DFT results

Pd3SnTe (Pmmn) by r2SCAN+rVV10 => cell volume per atom 18.9 A^3/atom
FeCo14Ir (Amm2), Mössbauer hyperfine parameters of 193Ir by r²SCAN => Ir Mössbauer shift δ (w.r.t. Ir metal) 1.27 mm/s